DFT results

crystal	symmetry	case	functional	remark	result	measured
PbLa2SnO6	R3	-	r2SCAN	-	computed smallest direct gap 3.263 eV	-
alpha-quartz SiO2	P3221	H interstitial complexed with N at the O position	HSE06	N_O–H_i(-2) is lower with its parts further apart	binding energy (positive if they attract) (Fermi level at the conduction band's bottom) -0.93 eV	-
CaAgGaF6	P-31c	electrons	r²SCAN with spin–orbit coupling	-	Seebeck coefficient at 600 K (doping 1e+18 per cm³) -504 μV/K; Seebeck coefficient at 600 K (doping 1e+19 per cm³) -308 μV/K; Seebeck coefficient at 600 K (doping 1e+20 per cm³) -133 μV/K	-
NaAg2InCl6 (sodium silver indium chloride)	R3	Cd at the In position, 1/4 substitution	r2SCAN	-	lattice constant a 6.761 Å; lattice constant c 18.38 Å; mean distance from the doped site to its 6 nearest neighbours 2.648 Å; change in volume per atom -0.183 %	-
Co2Pt4AuPd	P4mm	-	MS1	-	density of states within about 0.2 eV of the Fermi level 0.966 states/eV per atom; spin polarisation near the Fermi level -30.63 %; largest spin moment on one atom 2.239 μB	-
intermetallic MnPd2	Pnma	double counting: fixed, kelvin: 600	r²SCAN+DMFT at 600 K with a fixed double counting	-	magnetic ions' share of the states at the poorer edge of the gap by DMFT, taken as 0 if there is no gap or a wide band sets it 0.00 %	-
CaMgSe2 (calcium magnesium selenide)	R-3m	-	HSE06	-	computed band gap 3.36 eV	-
As4 Cd2 Ge1	Pnma	-	r²SCAN with spin–orbit coupling	The undoped crystal's own electrons and holes change the coefficient by 10 μV/K or more up to 10¹⁸ per cm³ at 600 K and up to 10¹⁹ at 900 K, and the second set's often at heavier doping and lower temperature too. Those values, of which some even have their sign reversed, hang on the gap, and on giving electrons and holes the same relaxation time. r2SCAN usually makes a gap too narrow. HSE06 gives these bands a gap of 0.66 eV	undoped Seebeck coefficient (300 K) -392 μV/K; undoped Seebeck coefficient (600 K) -226 μV/K; undoped Seebeck coefficient (900 K) -152 μV/K	-
intermetallic La2PdPt3Zn4	P-4m2	-	r2SCAN	-	elastic constant (C11) 140 GPa; elastic constant (C12) 88.5 GPa; elastic constant (C13) 109 GPa; elastic constant (C33) 149 GPa; elastic constant (C44) 27.4 GPa; elastic constant (C66) 20.3 GPa	-
Ba3SrPt2O9 (barium strontium platinum oxide)	P-3m1	-	r2SCAN	has imaginary modes; without LO-TO splitting	highest zone-center phonon 757 cm⁻¹	-
intermetallic CaAuInGa	C2/m	-	r2SCAN	-	lowest optical phonon at the zone centre (negative if imaginary) 63.75 cm⁻¹	-
FeHfF6 (iron hafnium fluoride)	P-1	-	HSE06	-	computed least direct gap 4.26 eV; computed band gap with spin-orbit coupling 4.21 eV	-
intermetallic Ti5Co6Al	Immm	-	r2SCAN	metallic, and in good metals electrons carry most of the heat	bulk over shear modulus 1.67; longitudinal sound speed 6.74 km/s; transverse sound speed 3.89 km/s; mean sound speed 4.32 km/s; Debye temperature 546 K; minimum lattice thermal conductivity 1.5 W/(m K)	-
C15H15NO4	P-1	-	r²SCAN+rVV10	-	electron density of states mass 4.5 m_e; effective density of conduction states at 300 K 2.4e+20 per cm³; distance to the next conduction band 0.31 eV; hole mass 3.0 m_e; hole density of states mass 4.9 m_e; effective density of valence states at 300 K 2.7e+20 per cm³	-
Ir3Tc electrode on amorphous HfSiO4	-	-	r²SCAN with HSE06 band edges	a learned potential made the glass; doubtful	hole barrier 3.754 eV	-
YPd3Ga4	P4/mmm	-	r2SCAN	-	colour CIELAB (L*) 83; colour CIELAB (a*) 3; colour CIELAB (b*) 12; colour CIELAB (C*) 12	-
K3 Se3 Si1	C2/m	-	r²SCAN+rVV10	-	electrons per atom (filled shells, K 3p) 6.0; band centre from the valence band top (filled shells, K 3p) -13.39 eV; electrons per atom (filled shells, Si 3p) 2.4; electrons per atom (filled shells, Se 4p) 5.0; band centre from the valence band top (filled shells, Se 4p) -1.41 eV	-
La2Si2O7	C2/m	-	r2SCAN	elastically unstable	density 4.58 g/cm³	La2Si2O7 (monoclinic, P21/c): density 4.85 g/cm³
B82 Ni2In	-	-	PBEsol	-	magnetic moment 0.00 μB per atom	-
intermetallic La2Ir4InSn3	P-4m2	tin-119 Mössbauer spectra	r2SCAN	-	mean isomer shift against CaSnO3 or SnO2 1.52 mm/s	-
La3YCu2O8 (lanthanum yttrium copper oxide)	P4mm	-	r2SCAN	-	shear modulus 61.0 GPa; Young's modulus 160 GPa; Poisson ratio 0.31; density 6.53 g/cm³; hydrostatic bulk modulus 142 GPa; universal anisotropy index 1.4	-
Li8PbO6 (lithium lead oxide)	R-3	F at the O position	r²SCAN with HSE06 band edges	-	emission width at 300 K (hole capture at charge 0) 0.75 eV	-
RbCuBr6 (rubidium copper bromide)	P-1	-	r²SCAN+rVV10	-	electron density of states mass 1.3 m_e; effective density of conduction states at 300 K 3.5e+19 per cm³; distance to the next conduction band 2.10 eV; hole mass 1.4 m_e; hole density of states mass 4.3 m_e; effective density of valence states at 300 K 2.3e+20 per cm³	-
Na2 O7 Se2	P-1	-	G0W0 with spin-orbit coupling	-	computed band gap 6.85 eV	-